Simulation summary

ScIr2In (Fm-3m, #225)
functional: PET-OMat-S (machine-learned potential)
unit cell volume: 270.5 Å³
number of formula units Z: 4
volume per atom: 16.90 Å³

Ni3Cu (P4/mmm)
functional: r2SCAN meta-GGA
cell volume V: 42.86 Å³
number of atoms in the cell: 4

Rb2LiYP2 (P-4m2)
functional: r²SCANh
volume of the unit cell: 172.2 Å³
number of formula units Z: 1

Cu2FeSnSe4 (I-42m)
functional: DFT (PBE)
unit cell volume: 376.0 Å³
number of formula units Z: 2